DFT results

[r²SCAN] double perovskite Ba2InNbO6, Nb 3d core electrons, reference: niobium, in space group 229: binding energy relative to the valence band maximum = 204.71 eV, core-level binding energy shift = 2.41 eV, core-level shift excluding final-state screening = 0.59 eV, screening contribution to the core-level shift = 1.82 eV
[HSE06] Sc2TeSe2 (space group Immm, No. 71), Te 3d5/2 core electrons: binding energy relative to the valence band maximum = 568.59 eV
[r²SCAN] chalcopyrite MgSiP2, Si 2p core electrons, reference: silicon, in space group 227: binding energy relative to the valence band maximum = 99.58 eV, core-level binding energy shift = 0.79 eV, core-level shift excluding final-state screening = 0.52 eV, screening contribution to the core-level shift = 0.27 eV
[r²SCAN] SrAgP (space group P63/mmc), Ag 3d core level, reference: silver, in space group 225: binding energy relative to the valence band maximum = 369.40 eV, core-level binding energy shift = 1.10 eV, core-level shift excluding final-state screening = 0.69 eV, screening contribution to the core-level shift = 0.42 eV